Calculated properties

formula; space group; theory; remark; result
ordered Sn0.5Ge0.5; P63mc, hexagonal; PBE+D3; -; "volume of the unit cell 120.0 Å³; number of atoms in the cell 4; volume per atom 30.00 Å³"
NiCu7; Cmmm; MACE-MPA-0 (machine-learned potential); -; "cell volume 189.8 Å³; number of formula units Z 2; volume per atom 11.86 Å³"
YMgPb; P63/mmc; r2SCAN; -; unit cell volume (Z = 2) 154.0 Å³
CoMn3; P63/mmc, hexagonal; SevenNet-0 (machine-learned potential); -; unit cell volume (8 atoms) 84.64 Å³
BeCu; P4/nmm, tetragonal; PBEsol; -; "cell volume 38.08 Å³; number of formula units Z 2"
CuLu2Pd; Pmc21, orthorhombic; HSE06; -; "volume of the unit cell 168.2 Å³; number of atoms in the cell 8; volume per atom 21.02 Å³"
BaBe3O4; P-62c; HSE06; -; unit cell volume (16 atoms) 171.5 Å³
PrLuSe3; Cmcm; revPBE+D3; -; "unit-cell volume 508.0 Å³; number of formula units Z 4"
GeLaMnO5; P-1, triclinic; r2SCAN+U; -; "cell volume V 204.0 Å³; number of formula units Z 2"
P2PtTi3; Pmm2, orthorhombic; r2SCAN+rVV10; -; "conventional cell volume 258.3 Å³; number of formula units Z 3; volume per atom 14.35 Å³"
ClI3Li4; Pm-3m, cubic; PBE; -; "volume of the unit cell 201.2 Å³; number of formula units Z 1"
Li2AuCl3; C2/m; r2SCAN+rVV10; -; conventional cell volume (Z = 4) 526.8 Å³
AlCl6Cs2In; Fm-3m, cubic; PBEsol; -; "unit cell volume (40 atoms) 1187 Å³; volume per atom 29.66 Å³"
GaO2V; R-3m, rhombohedral; PET-MAD-S 1.6 (machine-learned potential); -; "unit cell volume (hexagonal axes) 125.3 Å³; number of atoms in the cell 12"
Heusler Ni2ScSn; Fm-3m, cubic; LDA; -; "unit cell volume (Z = 4) 226.9 Å³; volume per atom 14.18 Å³"
GaN5Sb4; R3m, rhombohedral; PET-MAD-S 1.6 (machine-learned potential); doubtful: it relaxed to a cell whose proportions differ from the given one's by over 8%; "cell volume (hexagonal axes, 30 atoms) 604.8 Å³; volume per atom 20.16 Å³"
Zr2GaSi; Amm2; r2SCAN; -; "unit cell volume (Z = 2) 147.4 Å³; volume per atom 18.43 Å³"
Au2In2S3Se; Cm, monoclinic; r2SCAN; -; "unit cell volume 430.1 Å³; number of atoms in the cell 16"
BiSb3Se2Te4; Pm; PET-OMat-S+D3(BJ) (machine-learned potential); -; "unit cell volume 303.8 Å³; number of formula units Z 1"
AsMg2PSr; I4mm, tetragonal; PET-OMAD-S (machine-learned potential); -; "unit-cell volume 229.4 Å³; number of formula units Z 2; volume per atom 22.94 Å³"
Mg6YSc3Co4; Cm; HSE06; -; "unit cell volume 548.9 Å³; number of formula units Z 2"
Ga2InP2Sb; Cm, monoclinic; PBEsol; -; "volume of the unit cell 583.0 Å³; number of atoms in the cell 24"
FeO3Sb; Pnma, orthorhombic; PET-OMat-S (machine-learned potential); not the ground state; "unit cell volume 241.6 Å³; number of formula units Z 4; volume per atom 12.08 Å³"
β-GeTe; -; PBEsol; -; unit-cell volume (8 atoms) 205.5 Å³
Mg2O4Sn; Pbam, orthorhombic; PET-OMat-S (machine-learned potential); -; conventional cell volume (Z = 2) 161.5 Å³
GeO4Si; I-4, tetragonal; r2SCAN; -; "unit cell volume 183.1 Å³; number of formula units Z 2"
rock-salt SbY; -; r2SCAN; -; "unit-cell volume (8 atoms) 239.6 Å³; volume per atom 29.95 Å³"
BKO2; R-3c, rhombohedral; PBEsol; -; "unit-cell volume (hexagonal axes) 1018 Å³; number of atoms in the cell 72"
AsIrLa; I41md, tetragonal; PET-MAD-S 1.6 (machine-learned potential); -; "volume of the unit cell 265.4 Å³; number of formula units Z 4"
Cu2O8Pt3; C2/m, monoclinic; r2SCAN; -; "conventional cell volume (Z = 2) 294.3 Å³; volume per atom 11.32 Å³"
BeCrRbS3; Cmcm, orthorhombic; r2SCAN; -; volume of the unit cell (Z = 4) 493.0 Å³
FeNi5; Pmmm, orthorhombic; PBEsol; -; unit-cell volume (Z = 1) 62.97 Å³